Calculated properties

We ran r2SCAN+rVV10 on RbBaHgAs (F-43m) and found that its conventional cell volume (Z = 4) is 525.6 Å³.

When monoclinic In5Al2GaTe8 (C2, monoclinic) is calculated with r²SCAN, the volume of the unit cell (32 atoms) is 1031 Å³.